Calculated properties

compound	symmetry	functional	result
vanadium tantalum niobium nitride VTa2NbN4	P3m1	GGA-PBE	volume of the unit cell 100.3 Å³; number of formula units Z 1
YW15Rh48 intermetallic	Fmm2	GGA-PBEsol	volume of the unit cell 3574 Å³; number of atoms in the cell 256